We ran r2SCAN on ordered Cd0.5Zn0.5Se0.5Te0.5 (R3m, No. 160) ((10-10) in-plane biaxial strain of +1.6%) and found that its relative change in the (10-10) interplanar spacing is -1.409 %.